When barium metastannate in Cmmm (keeping the BaTiO3 lattice) is calculated with LDA (remark: doubtful: the result may owe much to the strain of another method's geometry), the calculated band gap is 1.66 eV. Experiment gives unstrained BaSnO3 (perovskite, Pm-3m) a band gap of 3.0 eV (approximate).

When HfTi5Zn6 in Immm is calculated with r2SCAN, the states at Fermi level with spin-orbit coupling is 0.27 per eV per atom and the cohesive energy with spin-orbit coupling is 3.40 eV/atom.

We ran PBEsol on As2GaIn3PSb in Cm and found that its shear modulus (Hill average) is 26.57 GPa, its Young's modulus (Hill average) is 68.74 GPa, its highest zone-centre vibration of the computed cell is 308.3 cm⁻¹, its energy of mixing from In3GaP2As2 and In3GaSb2As2 in the Cm structure is 27.16 meV/atom, its Poisson's ratio (Hill average) is 0.294 and its Vickers hardness (empirical estimate) is 4.012 GPa.

We ran r2SCAN on Rh2RuSc3Si3 in Amm2 and found that its field gradient Vzz (Ru) is 8.19 ×10²¹ V/m², its field gradient's asymmetry (Ru) is 0.14, its quadrupole coupling size (Ru) is 91.1 MHz, its highest NQR line (Ru) is 27.2 MHz, its field gradient Vzz (Rh) is 5.18 ×10²¹ V/m² and its field gradient's asymmetry (Rh) is 0.64.

We ran r2SCAN with HSE06's shift on melt-quenched amorphous 62SnO2–24ZnO–14HfO2 (mol%) (remark: a learned potential made the glass) and found that its refractive index at 633 nm is 2.064.

When melt-quenched amorphous 89.5ZrO2–10.5Ta2O5 (mol%) is calculated with r2SCAN+rVV10 (remark: a learned potential made the glass), the electronic dielectric constant is 4.79 and the static dielectric constant is 24.2.

We ran r2SCAN on NiPt6Si2 in C2/m and found that its colour CIELAB (L*) is 82, its colour CIELAB (a*) is 1, its colour CIELAB (b*) is 6 and its colour CIELAB (C*) is 6.

We ran r2SCAN on the (2 1 0) surface of CuRuZn2 in Fm-3m and found that its surface energy is 1.92 J/m².